First-principles data

Y₆InAs₂Te₃ (C2/m) by r2SCAN+rVV10 => average QTAIM atomic volume of Y 16.8 Å^3, average QTAIM atomic volume of In 39.8 Å^3, average QTAIM atomic volume of As 34.8 Å^3, average QTAIM atomic volume of Te 40.6 Å^3
KLi₂TiCl₆ (P-1) by r2SCAN+U+rVV10 => average QTAIM atomic volume of K 21.5 Å^3, average QTAIM atomic volume of Li 3.6 Å^3, average QTAIM atomic volume of Ti 9.4 Å^3, average QTAIM atomic volume of Cl 31.0 Å^3
CsReO2Cl4 (P21/c) by DFT-r2SCAN => average QTAIM atomic volume of Cs 38.0 Å^3, average QTAIM atomic volume of Re 10.6 Å^3, average QTAIM atomic volume of O 18.1 Å^3, average QTAIM atomic volume of Cl 30.7 Å^3
ScHfSb2 (R-3m) by DFT-r2SCAN => average QTAIM atomic volume of Sc 12.3 Å^3, average QTAIM atomic volume of Hf 16.2 Å^3, average QTAIM atomic volume of Sb 35.3 Å^3
SrLa₃Ga₂ (Pmc2₁) by DFT-r2SCAN => average QTAIM atomic volume of Sr 23.0 Å^3, average QTAIM atomic volume of La 29.7 Å^3, average QTAIM atomic volume of Ga 40.4 Å^3
Mn₂WAl (P4/mmm) by DFT-r2SCAN => average QTAIM atomic volume of Mn 13.4 Å^3, average QTAIM atomic volume of W 18.2 Å^3, average QTAIM atomic volume of Al 9.3 Å^3
GaMoSbO₆ (P4₂nm) by DFT-r2SCAN => average QTAIM atomic volume of Ga 7.0 Å^3, average QTAIM atomic volume of Mo 10.4 Å^3, average QTAIM atomic volume of Sb 9.2 Å^3, average QTAIM atomic volume of O 12.1 Å^3
ScIrIn₅ (P4/mmm) by DFT-r2SCAN => average QTAIM atomic volume of Sc 13.1 Å^3, average QTAIM atomic volume of Ir 24.4 Å^3, average QTAIM atomic volume of In 23.2 Å^3
ZnSnSb2 (I-42d) by r2SCAN+rVV10 => average QTAIM atomic volume of Zn 18.9 Å^3, average QTAIM atomic volume of Sn 30.2 Å^3, average QTAIM atomic volume of Sb 37.6 Å^3
VCo₆Zn₅ (Cmmm) by DFT-r2SCAN => average QTAIM atomic volume of V 9.6 Å^3, average QTAIM atomic volume of Co 12.3 Å^3, average QTAIM atomic volume of Zn 11.5 Å^3
YPt₂GaGe (P4/nmm) by DFT-r2SCAN => average QTAIM atomic volume of Y 15.5 Å^3, average QTAIM atomic volume of Pt 23.5 Å^3, average QTAIM atomic volume of Ga 14.0 Å^3, average QTAIM atomic volume of Ge 15.2 Å^3
HfNbN (P3m1) by DFT-r2SCAN => average QTAIM atomic volume of Hf 14.1 Å^3, average QTAIM atomic volume of Nb 18.2 Å^3, average QTAIM atomic volume of N 11.0 Å^3
AgMn₂Cl₆ (P-31m) by r2SCAN+U => average QTAIM atomic volume of Ag 18.0 Å^3, average QTAIM atomic volume of Mn 10.7 Å^3, average QTAIM atomic volume of Cl 27.2 Å^3
KCoCrF6 (P-1) by r2SCAN+U => average QTAIM atomic volume of K 23.0 Å^3, average QTAIM atomic volume of Co 9.2 Å^3, average QTAIM atomic volume of Cr 7.4 Å^3, average QTAIM atomic volume of F 15.0 Å^3
Sc₄MgPt₅ (P4/mmm) by DFT-r2SCAN => average QTAIM atomic volume of Sc 9.9 Å^3, average QTAIM atomic volume of Mg 5.4 Å^3, average QTAIM atomic volume of Pt 25.6 Å^3
Y₃BiSe (Pnma) by r2SCAN+rVV10 => average QTAIM atomic volume of Y 20.6 Å^3, average QTAIM atomic volume of Bi 44.3 Å^3, average QTAIM atomic volume of Se 30.8 Å^3
La₈PdIn₂ (Immm) by DFT-r2SCAN => average QTAIM atomic volume of La 30.0 Å^3, average QTAIM atomic volume of Pd 33.4 Å^3, average QTAIM atomic volume of In 39.6 Å^3
Zr2Ir3Si5 (Ibam) by DFT-r2SCAN => average QTAIM atomic volume of Zr 14.2 Å^3, average QTAIM atomic volume of Ir 24.2 Å^3, average QTAIM atomic volume of Si 11.2 Å^3
C₁₀H₈F₃NO₃S (P2₁) by r2SCAN+rVV10 => average QTAIM atomic volume of C 8.7 Å^3, average QTAIM atomic volume of H 6.1 Å^3, average QTAIM atomic volume of O 16.9 Å^3, average QTAIM atomic volume of N 11.1 Å^3, average QTAIM atomic volume of S 14.8 Å^3, average QTAIM atomic volume of F 14.7 Å^3
SrScMgPt2 (I-4m2) by DFT-r2SCAN => average QTAIM atomic volume of Sr 19.3 Å^3, average QTAIM atomic volume of Sc 12.2 Å^3, average QTAIM atomic volume of Mg 6.7 Å^3, average QTAIM atomic volume of Pt 36.8 Å^3
Ti₄VFe (C2/m) by DFT-r2SCAN => average QTAIM atomic volume of Ti 13.0 Å^3, average QTAIM atomic volume of V 18.1 Å^3, average QTAIM atomic volume of Fe 21.4 Å^3
Ba₄AgAu₂ (Pnma) by DFT-r2SCAN => average QTAIM atomic volume of Ba 35.7 Å^3, average QTAIM atomic volume of Ag 51.3 Å^3, average QTAIM atomic volume of Au 48.2 Å^3
Cs₂PbO₂ (P-1) by r2SCAN+rVV10 => average QTAIM atomic volume of Cs 35.5 Å^3, average QTAIM atomic volume of Pb 32.9 Å^3, average QTAIM atomic volume of O 17.1 Å^3
KPI₃ (P-1) by r2SCAN+rVV10 => average QTAIM atomic volume of K 23.0 Å^3, average QTAIM atomic volume of P 22.6 Å^3, average QTAIM atomic volume of I 51.1 Å^3